Within r2SCAN+rVV10, the (11-20) face of Cd1 In4 P4 S1 (R3m, no. 160) is found to have an E_vac − E_VBM of 5.49 eV.
Within DFT (LDA), a free-standing 2D crystal of Mo1 O6 W1 (Pm, no. 6) (1 layer) (remark: doubtful) is found to have an E_vac − E_VBM of 8.46 eV.